First-principles data

r²SCAN with HSE06 band edges gives the H interstitial in beta-K2CO3 (C2/c) (growth conditions giving the lowest defect formation energy) a formation energy with Fermi level in mid gap of 1.57 eV.
DFT-HSE06 gives Te on the I site in orthorhombic rubidium iodide RbI3 (Pnma) (4c site (0.13, 0.25, 0.54)) a transition level above valence band (+1/-1) of 1.15 eV and a transition level below conduction band (+1/-1) of 1.43 eV.
PET-OMat-S (machine-learned potential) predicts that tetragonal scandium silver oxide ScAg2O4 (I4_1/a) (biaxially strained by -1% in the (001) plane) has an energy relative to the unstrained cell of 1.819 meV/atom and a mean in-plane stress, positive in tension of -2.483 GPa.
r²SCAN+U predicts that monoclinic calcium europium iodide Ca2EuI6 (C2/m) has a mean spins with what they induce (Eu) of 6.96 μB.
r²SCAN+SOC gives orthorhombic scandium tin nitride Sc2SnN3 (Immm) a volume of 12 Å³/atom.
DFT-r2SCAN predicts that tetragonal Ti2Fe2IrPtGa2 (P-4m2) has a bulk modulus of 180 GPa.
r²SCAN+D3 predicts that amorphous Ge37Te63 (remark: a learned potential made the glass) has a formation energy of 0.050 eV/atom.
DFT-r2SCAN gives Pt3Sb2 (P-3m1) a volume of 20 Å³/atom.